DFT results

BeHI [Cmc2_1] was studied in r2SCAN+rVV10, where its unit cell volume (12 atoms) equals 239.2 Å³.
Co3Ni2Si10 [C2/m] was studied in r2SCAN, where its unit cell volume equals 378.5 Å³ and its number of formula units Z equals 2.